Calculated properties

DFT (r2SCAN) run on Pt₈Co (#139), (1 1 0)-oriented surface, terminated by 3 Pt over CoPt₂ finished: sphere-integrated magnetisation of the outermost cobalt atoms = 2.35 μB
DFT (r2SCAN) run on orthorhombic Mn₂B (#70), (0 1 0)-oriented surface, terminated by Mn over Mn₂B₂ finished: sphere-integrated magnetisation of the outermost manganese atoms = 3.41 μB
r2SCAN+rVV10 run on GdRbTe₄ (#125), (1 0 0)-oriented surface, terminated by 2 Te over RbGd finished: sphere-integrated magnetisation of the outermost gadolinium atoms = 7.06 μB
DFT (r2SCAN) run on L21 AlMnCo₂, (1 1 1)-oriented surface, terminated by a half layer of Mn over Co finished: sphere-integrated magnetisation of the outermost manganese atoms = 3.79 μB, sphere-integrated magnetisation of the outermost cobalt atoms = 1.54 μB
DFT (r2SCAN) run on Mn₂ErSi₂ (#139), (0 0 1)-oriented surface, terminated by a half layer of Er over Si (remark: 4f moments left out) finished: sphere-integrated magnetisation of the outermost manganese atoms = 2.58 μB
DFT (r2SCAN) run on Ba2Cu2IrO6 (R-3m), (10-11) surface, ending in Cu over BaO3 finished: sphere-integrated magnetisation of the outermost iridium atoms = 0.83 μB
r2SCAN+rVV10 run on C₈H₁₂Cu₂O₈P₂ (#14), (0 1 1)-oriented surface, terminated by H (out of HO) over H (out of CH₂O₃), O, a half layer of H, 3 H, Cu, H, CHO₃ (out of CH₂O₃), O (out of HO) and CuC finished: sphere-integrated magnetisation of the outermost copper atoms = 0.65 μB
DFT (r2SCAN) run on Al₉Co₂Eu (#191), (112̄0)-oriented surface, terminated by a half layer of Al over 2 Al and EuCo₂Al₃ finished: sphere-integrated magnetisation of the outermost europium atoms = 6.91 μB
DFT (r2SCAN) run on FeMn₂ (#15), (0 0 1)-oriented surface, terminated by FeMn2 over FeMn2 finished: sphere-integrated magnetisation of the outermost manganese atoms = 3.76 μB, sphere-integrated magnetisation of the outermost iron atoms = 2.73 μB
DFT (r2SCAN) run on ZrCoSi (Pnma), (001) surface, ending in Zr over Si finished: sphere-integrated magnetisation of the outermost cobalt atoms = 1.32 μB
r2SCAN+U run on Mn₂CaSrO₆ (#26), (1 1 0)-oriented surface, terminated by O over a half layer of Mn and O finished: sphere-integrated magnetisation of the outermost manganese atoms = 1.47 μB
DFT (r2SCAN) run on Co₆Nb₇ (#166), (011̄2)-oriented surface, terminated by NbCo₂ over Nb finished: sphere-integrated magnetisation of the outermost cobalt atoms = 1.70 μB